Calculated properties

formula	space group	system	functional	least direct gap by G0W0 from r2SCAN [eV]	excess of the least direct gap over the band gap by G0W0 from r2SCAN [eV]
Na5SiP3	P21/c	-	G0W0 from r²SCAN	2.58	0.06
HfSiO4	I41/amd	start: r²SCAN	G0W0 from r²SCAN	8.62	0.37